At the G₀W₀@r2SCAN, with spin-orbit coupling where it matters, at 300 K level, TiSn5O12 (P-421m) shows a conduction-band density of states mass from G₀W₀ of 0.35 m0.
At the G₀W₀@r2SCAN, with spin-orbit coupling where it matters, at 300 K level, Ag2GeO3 (P212121) shows a conduction-band density of states mass from G₀W₀ of 0.39 m0.